infinite-layer SrCuO2 (P4/mmm) by r²SCAN -> relative change in magnetic moment per unit volumetric strain, (dM/M)/(dV/V) 0.20, bulk modulus B 119 GPa
TlCdBr3(001) (Pnma), 22.8 Å film by HSE -> calculated electronic band gap 3.71 eV
Ca3Ni2PdPt6 (R-3m) by r²SCAN -> DOS at EF with SOC 0.47 per eV per atom
rock-salt MgTe, no spin by r2SCAN+rVV10 -> enthalpy of formation -0.99 eV atom⁻¹ [expt.: MgTe (phase not stated): formation enthalpy -50 kcal/mol (298 K)]
RbCaSbI6 (P312), +1.5% biaxial strain in the (0001) plane by DD-r2SCANH -> calculated electronic band gap 4.11 eV
CaPt2GaGe (I4mm) by GGA-PBEsol -> N(E) within ~0.2 eV of EF 0.492 states/eV per atom, intraband plasma frequency ωp (isotropic average) 4.381 eV, ħω_p,ab 4.211 eV, bare c-axis plasma frequency ωp,c 4.702 eV, direction-averaged ρλ 15.06 10⁻¹⁶ Ω m², resistivity–mean free path product in the basal plane 14.66 10⁻¹⁶ Ω m²
RuSb2 (010)/AlN (10-10) stack by r2SCAN+rVV10 with HSE06 band edges -> valence band offset ΔEv (positive if lower in AlN) 2.31 eV, conduction band offset ΔEc (positive if lower in AlN) -2.81 eV
InAl3N4 (Cm) by r2SCAN shifted to the HSE06 gap -> n (E ∥ b, λ = 589 nm) 2.14, 589 nm refractive index for polarization 17° off the c-axis 2.17, 589 nm refractive index along an indicatrix axis inclined at 45° to a 2.22
Zr2Be17(11-23) (R-3m) by r2SCAN+rVV10 -> γ_surf 2.94 J/m^2
bonshtedtite (Na3Fe(CO3)(PO4)) by r2SCAN+U -> shear elastic modulus 19.0 GPa, elastic modulus 52.4 GPa, Poisson ratio 0.38, density 3.07 g/cc, bulk modulus B 69.9 GPa, universal elastic anisotropy index 12 [expt.: density 2.95 g/cm³ (bonshtedtite, specific gravity)]
ZrWMn (Imma) by r²SCAN -> electron occupation of the 4d subshell per zirconium atom 3.1, occupied Zr 4d band centre relative to EF -1.91 eV, electron occupation of the 5d subshell per tungsten atom 5.1, occupied W 5d band centre relative to EF -2.40 eV, electron occupation of the 3d subshell per manganese atom 5.7, occupied Mn 3d band centre relative to EF -2.21 eV
CsK2Au3P2 (R-3m) by r2SCAN+rVV10 -> mean Cs Bader volume 36.5 Å³, mean K Bader volume 20.9 Å³, mean Au Bader volume 26.5 Å³, mean P Bader volume 29.6 Å³